| Compound | Space group | Method | Result |
|---|---|---|---|
| FeCo4Ni | P3m1 | PET-OMat-S (machine-learned potential) | unit cell volume 64.69 Å³; number of atoms in the cell 6 |
| BiNbSbSe6 | P1 | r2SCAN+rVV10 | unit cell volume (27 atoms) 721.2 Å³; volume per atom 26.71 Å³ |
| CaYIrRh3 | R3m | mBEEF | unit cell volume (hexagonal axes, 18 atoms) 313.9 Å³; volume per atom 17.44 Å³ |
| intermetallic Mn5Ga | Cmmm | r2SCAN | unit cell volume (Z = 2) 175.7 Å³; volume per atom 14.64 Å³ |
| ordered GeTe0.5Se0.5 | Cm | r2SCAN | unit cell volume 207.3 Å³; number of atoms in the cell 8 |
| GeTiO3 | R-3 | rev-vdW-DF2 | unit cell volume (hexagonal axes) 424.2 Å³; number of formula units Z 6; volume per atom 14.14 Å³ |
| intermetallic Fe15Co | Pm-3m | MACE-MPA-0 (machine-learned potential) | unit cell volume (16 atoms) 189.9 Å³ |
| calcium magnesium silicide | P63/mmc | r2SCAN | unit cell volume 137.6 Å³; number of formula units Z 2 |